rutile-type vanadium difluoride (temperature: 300) was studied in r2SCAN+U (remark: without scattering by spins), where its maximum directional κ_L at room temperature from the r2SCAN+U phonon Boltzmann transport equation equals 18.89 W/(m K), its r2SCAN+U BTE mean phonon thermal conductivity at room temperature neglecting phonon-isotope scattering equals 13.79 W/(m K), its lattice thermal conductivity along the a axis at room temperature from the Boltzmann transport equation with r2SCAN+U equals 11.23 W/(m K), its lattice thermal conductivity along the b axis at room temperature (BTE, r2SCAN+U) equals 11.23 W/(m K) and its lattice thermal conductivity along the c axis at room temperature (BTE, r2SCAN+U) equals 18.89 W/(m K).